We ran r2SCAN meta-GGA on SrAg2As2 [P4/nmm] and found that its plasma frequency is 3.99 eV, its rms Fermi velocity ⟨v_F²⟩^(1/2) is 6.18 ×10⁵ m/s, its product of electrical resistivity ρ and carrier mean free path λ is 21.4 ×10⁻¹⁶ Ω m², its smallest principal plasma frequency is 1.93 eV, its largest principal plasma frequency is 4.69 eV and its electrical resistivity times electron mean free path (ρ·λ) for transport along the best axis is 15.9 ×10⁻¹⁶ Ω m².
We ran r2SCAN meta-GGA on monoclinic InGa2Al2 [C2/m, No. 12] and found that its plasma frequency is 6.35 eV, its rms Fermi velocity ⟨v_F²⟩^(1/2) is 9.72 ×10⁵ m/s, its product of electrical resistivity ρ and carrier mean free path λ is 12.8 ×10⁻¹⁶ Ω m², its smallest principal plasma frequency is 5.12 eV, its largest principal plasma frequency is 7.85 eV and its electrical resistivity times electron mean free path (ρ·λ) for transport along the best axis is 9.47 ×10⁻¹⁶ Ω m².
When LaCu2Zn4 [I4/mmm] is calculated with r2SCAN meta-GGA, the plasma frequency is 4.81 eV, the rms Fermi velocity ⟨v_F²⟩^(1/2) is 6.72 ×10⁵ m/s, the product of electrical resistivity ρ and carrier mean free path λ is 15.2 ×10⁻¹⁶ Ω m², the smallest principal plasma frequency is 4.47 eV, the largest principal plasma frequency is 5.43 eV and the electrical resistivity times electron mean free path (ρ·λ) for transport along the best axis is 13.0 ×10⁻¹⁶ Ω m².
When tetragonal Ba2Ag3ZnIn4 [P-4m2, No. 115] is calculated with r2SCAN meta-GGA, the plasma frequency is 4.42 eV, the rms Fermi velocity ⟨v_F²⟩^(1/2) is 6.00 ×10⁵ m/s, the product of electrical resistivity ρ and carrier mean free path λ is 16.0 ×10⁻¹⁶ Ω m², the smallest principal plasma frequency is 3.03 eV, the largest principal plasma frequency is 4.97 eV and the electrical resistivity times electron mean free path (ρ·λ) for transport along the best axis is 12.4 ×10⁻¹⁶ Ω m².
When orthorhombic BaAlSn2 [Cmcm, No. 63] is calculated with r2SCAN meta-GGA, the plasma frequency is 4.52 eV, the rms Fermi velocity ⟨v_F²⟩^(1/2) is 8.02 ×10⁵ m/s, the product of electrical resistivity ρ and carrier mean free path λ is 22.6 ×10⁻¹⁶ Ω m², the smallest principal plasma frequency is 1.17 eV, the largest principal plasma frequency is 5.85 eV and the electrical resistivity times electron mean free path (ρ·λ) for transport along the best axis is 13.3 ×10⁻¹⁶ Ω m².
We ran r2SCAN meta-GGA on orthorhombic FeNi3 [Pmmm, No. 47] and found that its plasma frequency is 6.68 eV, its rms Fermi velocity ⟨v_F²⟩^(1/2) is 4.99 ×10⁵ m/s, its product of electrical resistivity ρ and carrier mean free path λ is 7.24 ×10⁻¹⁶ Ω m², its smallest principal plasma frequency is 6.19 eV, its largest principal plasma frequency is 7.55 eV and its electrical resistivity times electron mean free path (ρ·λ) for transport along the best axis is 4.61 ×10⁻¹⁶ Ω m².
We ran r2SCAN meta-GGA on HfZrPd2Cu2Ga2 [P-4m2] and found that its plasma frequency is 3.97 eV, its rms Fermi velocity ⟨v_F²⟩^(1/2) is 5.33 ×10⁵ m/s, its product of electrical resistivity ρ and carrier mean free path λ is 17.2 ×10⁻¹⁶ Ω m², its smallest principal plasma frequency is 3.94 eV, its largest principal plasma frequency is 3.99 eV and its electrical resistivity times electron mean free path (ρ·λ) for transport along the best axis is 17.1 ×10⁻¹⁶ Ω m².
We ran r2SCAN meta-GGA on hexagonal LaY5In3 [P6_3/mcm, No. 193] and found that its plasma frequency is 1.96 eV, its rms Fermi velocity ⟨v_F²⟩^(1/2) is 2.40 ×10⁵ m/s, its product of electrical resistivity ρ and carrier mean free path λ is 34.2 ×10⁻¹⁶ Ω m², its smallest principal plasma frequency is 1.67 eV, its largest principal plasma frequency is 2.43 eV and its electrical resistivity times electron mean free path (ρ·λ) for transport along the best axis is 22.6 ×10⁻¹⁶ Ω m².
We ran r2SCAN meta-GGA on monoclinic Hf5Sb [C2/m, No. 12] and found that its plasma frequency is 2.78 eV, its rms Fermi velocity ⟨v_F²⟩^(1/2) is 3.03 ×10⁵ m/s, its product of electrical resistivity ρ and carrier mean free path λ is 20.6 ×10⁻¹⁶ Ω m², its smallest principal plasma frequency is 2.50 eV, its largest principal plasma frequency is 3.15 eV and its electrical resistivity times electron mean free path (ρ·λ) for transport along the best axis is 15.5 ×10⁻¹⁶ Ω m².
When Zr3RhPtAuZn3 [P-6] is calculated with r2SCAN meta-GGA, the plasma frequency is 3.22 eV, the rms Fermi velocity ⟨v_F²⟩^(1/2) is 3.82 ×10⁵ m/s, the product of electrical resistivity ρ and carrier mean free path λ is 19.4 ×10⁻¹⁶ Ω m², the smallest principal plasma frequency is 2.43 eV, the largest principal plasma frequency is 4.39 eV and the electrical resistivity times electron mean free path (ρ·λ) for transport along the best axis is 11.1 ×10⁻¹⁶ Ω m².
When rhombohedral YAu2Ga [R-3m, No. 166] is calculated with r2SCAN meta-GGA, the plasma frequency is 6.64 eV, the rms Fermi velocity ⟨v_F²⟩^(1/2) is 9.55 ×10⁵ m/s, the product of electrical resistivity ρ and carrier mean free path λ is 11.0 ×10⁻¹⁶ Ω m², the smallest principal plasma frequency is 5.43 eV, the largest principal plasma frequency is 7.16 eV and the electrical resistivity times electron mean free path (ρ·λ) for transport along the best axis is 9.79 ×10⁻¹⁶ Ω m².
When Ni5Zn2B2 [Cmce] is calculated with r2SCAN meta-GGA, the plasma frequency is 3.13 eV, the rms Fermi velocity ⟨v_F²⟩^(1/2) is 3.25 ×10⁵ m/s, the product of electrical resistivity ρ and carrier mean free path λ is 17.9 ×10⁻¹⁶ Ω m², the smallest principal plasma frequency is 3.05 eV, the largest principal plasma frequency is 3.20 eV and the electrical resistivity times electron mean free path (ρ·λ) for transport along the best axis is 16.4 ×10⁻¹⁶ Ω m².